DFT results

| crystal | space group | system | theory | remark | result |
|---|---|---|---|---|---|
| Sr2GeO4 | Pna21 | As on Ge's site, site 4a at 0.02 0.27 0.65, in the growth that favours it most | r2SCAN with HSE06 band edges | - | formation energy with Fermi level at valence band top (charge +1) -3.45 eV; formation energy with Fermi level at valence band top (charge -1) 4.38 eV |
| Ba$_2$ZrTiO$_6$ | Fm$\bar{3}$m, #225 | Mn$_{\mathrm{Zr}}$ defect, defect formation energy minimized over growth conditions | r2SCAN with HSE06 band edges | further charges may be stable | formation energy with Fermi level at valence band top (charge +1) -0.14 eV; formation energy with Fermi level at valence band top (charge -1) 3.17 eV; formation energy with Fermi level at valence band top (charge -2) 5.51 eV |
| BaPt$_2$S$_3$ | P4$_1$2$_1$2, #92 | S$_{\mathrm{i}}$ defect, defect formation energy minimized over growth conditions | r2SCAN with HSE06 band edges | further charges may be stable | formation energy with Fermi level at valence band top (charge 0) 1.25 eV; formation energy with Fermi level at valence band top (charge -1) 3.56 eV; formation energy with Fermi level at valence band top (charge -2) 5.48 eV |
| Ga$_2$Si$_2$O$_7$ | P2$_1$/c, #14 | Sn$_{\mathrm{Ga}}$ defect, defect formation energy minimized over growth conditions | r2SCAN with HSE06 band edges | - | formation energy with Fermi level at valence band top (charge +1) -2.69 eV; formation energy with Fermi level at valence band top (charge 0) 1.74 eV; formation energy with Fermi level at valence band top (charge -1) 6.21 eV |